First-principles data

| compound | space group | system | theory | remark | percentage of magnetic-ion-derived states at the poorer edge of the DMFT gap E_g, reported as 0 if E_g is zero or set by a wide band [%] |
|---|---|---|---|---|---|
| tetragonal BaRu₆O₁₂ | I4/m, #87 | double counting: following, bands: r2scan, kelvin: 600 | r2SCAN+DMFT at 600 K | - | 0.00 |
| trigonal Cr₂Ge | P3̄m1, #164 | double counting: fixed, kelvin: 600 | PBEsol+DMFT at 600 K with a fixed double counting | - | 0.00 |
| hexagonal Ho₆CoBi₂ | P6̄2m, #189 | - | r2SCAN+DMFT at 600 K with a fixed double counting | 4f levels left out | 0.00 |
| orthorhombic Sc₄TaN₅ | Immm, #71 | - | r2SCAN+DMFT at 600 K | - | 0.00 |